First-principles data

r2SCAN run on Sr3Ag2Ge3 [Cmcm] finished: mean interband ε2 from 800 to 2500 nm = 13
r2SCAN run on orthorhombic CaMg7Cu5 [#44] finished: absorption of a small sphere in water (400 to 700 nm) = 23 μm²/μm³, absorption of a small sphere in water (700 to 1350 nm) = 1.7 μm²/μm³
r2SCAN+rVV10 run on monoclinic NaCl·2H2O [#14] (remark: without LO-TO splitting) finished: top optical phonon = 3673 cm⁻¹
r2SCAN + spin-orbit coupling run on triclinic NaCaP3O9 [#2] finished: r2SCAN gap with the coupling = 6.37 eV